Calculated properties

formula & space group & system & theory & remark & result \\
\hline
In₆Te₂SSe₃ & - & two-dimensional (2D) nanosheet & revTPSS & doubtful & electron affinity 4.2 eV \\
BiSbSe₂Te & - & two-dimensional (2D) nanosheet & r2SCAN+D3(BJ) & - & electron affinity 4.6 eV \\
chromium(III) iodide & - & two-dimensional (2D) nanosheet & HSEsol & - & electron affinity 4.5 eV \\
tetragonal In₅P₃As₂ (100) & I-4m2 & 8.6-Å-thick slab & TPSS & - & surface electron affinity 4.0 eV \\